Task: estimate the LDA result for CdMnZnS3 (space group No. 44) (remark: not the ground state).
Answer: net magnetic moment 5.00 μB/formula unit

Task: estimate the r2SCAN+rVV10 result for Co2(CO3)Br2 (space group No. 5).
Answer: magnetic moment per formula unit 0.00 μB

Task: estimate the r²SCAN result for Fe5Co (space group No. 164).
Answer: magnetic moment 15.03 μB per formula unit

Q: What does r2SCAN+rVV10 give for NiTeO3 (space group R-3)?
A: The magnetic moment is 0.00 μB per formula unit.